Task: estimate the MACE-MPA-0 (machine-learned potential) result for Li₂Cd₂BrCl₅ (P1, No. 1).
Answer: unit cell volume 231.8 Å³ and number of atoms in the cell 10

Task: estimate the DFT-r2SCAN result for Sc₂Ru₂Si₂C (C2/m, No. 12).
Answer: volume of the conventional unit cell 212.7 Å³ and number of formula units Z 2

Task: estimate the PET-OMat-S+D3(BJ) (machine-learned potential) result for HgZn₄SeTe₄ (R3m, No. 160).
Answer: unit cell volume (hexagonal axes) 851.1 Å³ and number of atoms in the cell 30

Task: estimate the PET-OMAD-S (machine-learned potential) result for Na₃In₃Se₂S₄ (C2/m, No. 12).
Answer: unit-cell volume 527.0 Å³ and number of atoms in the cell 24

Q: What does DFT-PBEsol give for TiNbN₂ (P4/mmm, No. 123)?
A: The cell volume V is 39.78 Å³, the number of atoms in the cell is 4 and the volume per atom is 9.944 Å³.

Q: What does DFT-PBEsol give for BaHgF2Cl2 (R-3m)?
A: The unit cell volume (hexagonal axes) is 452.0 Å³ and the number of formula units Z is 3.

Task: estimate the DFT-PBEsol result for OsCuO₃ (R3̄, No. 148).
Answer: unit cell volume (hexagonal axes, Z = 6) 309.3 Å³

Q: What does DFT-HSE06 give for Zr₂Sc₄CoBi₂ (Amm2, No. 38)?
A: The conventional cell volume is 397.7 Å³, the number of atoms in the cell is 18 and the volume per atom is 22.09 Å³.

Task: estimate the DFT-r2SCAN result for NaMgVO₄ (Cmcm, No. 63).
Answer: cell volume 332.1 Å³ and number of formula units Z 4

Q: What does BEEF-vdW give for Ni₃Al (trinickel aluminide) (Cmmm, No. 65)?
A: The unit-cell volume is 92.23 Å³, the number of atoms in the cell is 8 and the volume per atom is 11.53 Å³.

Q: What does DFT-r2SCAN give for CsPtH₂F₈ (P1̄, No. 2)?
A: The unit cell volume is 197.8 Å³ and the number of atoms in the cell is 12.

Task: estimate the OFR2 result for Lu₂SbO₂ (I4/mmm, No. 139).
Answer: unit cell volume 180.0 Å³ and number of formula units Z 2

Task: estimate the PBE0 result for TlF (thallium(I) fluoride) (Pbcm, No. 57).
Answer: conventional cell volume (Z = 4) 200.2 Å³ and volume per atom 25.02 Å³

Q: What does DFT-HSE06 give for MgTi2O4 (Cmcm)?
A: The conventional cell volume (28 atoms) is 271.7 Å³.

Q: What does RPBE give for YAgOS (I-4m2)?
A: The conventional cell volume (16 atoms) is 305.9 Å³.

Task: estimate the DFT-r2SCAN result for ZrTaV₂Ge₂ (P4mm, No. 99).
Answer: unit cell volume 95.65 Å³ and number of formula units Z 1

Task: estimate the DFT-r2SCAN result for LaPdGe₃ (I4mm, No. 107).
Answer: cell volume 203.0 Å³ and number of atoms in the cell 10

Q: What does DFT-r2SCAN give for ThSn (Fm-3m)?
A: The volume of the conventional unit cell (Z = 4) is 265.0 Å³.

Q: What does DFT-r2SCAN give for As₄Se₄ (tetraarsenic tetraselenide) (P2₁/c, No. 14)?
A: The unit-cell volume is 937.9 Å³ and the number of atoms in the cell is 32.

Q: What does r²SCAN+rVV10 give for CaPb2BrCl5 (Cm)?
A: The volume of the unit cell is 530.9 Å³ and the number of atoms in the cell is 18.

Task: estimate the DFT-r2SCAN result for Hf₅O₂ (C2/c, No. 15).
Answer: unit-cell volume 457.5 Å³ and number of atoms in the cell 28

Q: What does DFT-PBEsol give for Mn5FePt2Ni8 (P-1)?
A: The cell volume (Z = 1) is 187.2 Å³.

Task: estimate the DFT-r2SCAN result for CO2 (I-42d).
Answer: unit cell volume (12 atoms) 90.72 Å³

Task: estimate the PBE+D3(BJ) result for W₂Ti₂SSe₇ (Pm, No. 6).
Answer: unit cell volume 241.5 Å³ and number of formula units Z 1